formula  symmetry  system  functional  result
C12H10MgO5S  C2/c  (11-1) surface, H (out of CH3) termination above H, a half layer of H, C, O, CO, CH2 (out of CH3) and MgH3  r2SCAN+rVV10  Δz of surface H (positive away from the slab center) 0.05 angstrom
RbO3  P21/c  (001) surface, ending in O over O and Rb  DFT (r2SCAN)  Δz of surface O (positive away from the slab center) -0.18 angstrom
Ti-Fe-Al compound TiFe6Al6  Immm  (011) surface, a half layer of Fe termination above 2 Al  DFT (r2SCAN)  Δz of surface Fe (positive away from the slab center) -0.15 angstrom
C16H15CdClN2O2S  P-1  (010) surface, ending in H over H (out of CH), C (out of CH), H, 3 H, H and 3 C  r2SCAN+rVV10  Δz of surface H (positive away from the slab center) -0.08 angstrom
rammelsbergite (nickel diarsenide)  -  (100) surface, As termination above Ni  DFT (r2SCAN)  Δz of surface As (positive away from the slab center) -0.07 angstrom
YPO4 (yttrium orthophosphate)  P2_1/c  (011) surface, O termination above O and YP  DFT (r2SCAN)  Δz of surface O (positive away from the slab center) 0.01 angstrom
AgP15 (silver phosphide)  P-1  (1-10) surface, AgP3 termination above 2 P  r2SCAN+rVV10  Δz of surface P (positive away from the slab center) 0.08 angstrom; Δz of surface Ag (positive away from the slab center) -0.59 angstrom
KReO4 (potassium tetraoxorhenate(VII))  I4_1/a  (101) surface, O termination above O, Re and O  DFT (r2SCAN)  Δz of surface O (positive away from the slab center) -0.10 angstrom